DFT results

crystal  symmetry  functional  total magnetic moment per formula unit [μB]
orthorhombic UGe2 (uranium digermanide)  Cmmm  r²SCAN  0.00
SrRhSb  P21/c  r²SCAN  0.00
tetragonal BaO6Ru2Sr  P4/mmm  LDA  2.94
cubic LiZnP (lithium zinc phosphide)  F-43m  r²SCAN+rVV10  0.00